Simulation summary

formula & symmetry & method & result \\
\hline
Bi5CuS8 & C2 & r2SCAN & a-axis hole mass m$_h$,a 0.46 mₑ; hole effective mass along the b axis 0.63 mₑ; hole effective mass perpendicular to the ab plane 3.0 mₑ \\
ZrTeSe4 & C2/m & r2SCAN+rVV10 & hole effective mass at 6° from the c axis 0.12 mₑ; hole effective mass along the b axis 0.31 mₑ; hole mass 6° off the bc-plane normal 0.60 mₑ \\
FrNiVF6 & Imma & r2SCAN+U & hole effective mass along [001] 32 mₑ; hole effective mass along the b axis 46 mₑ \\
Rb5CuO2(CO3) & Pmm2 & r2SCAN & a-axis hole mass m$_h$,a 1.2 mₑ; hole effective mass along [001] 37 mₑ; hole effective mass along the b axis 50 mₑ \\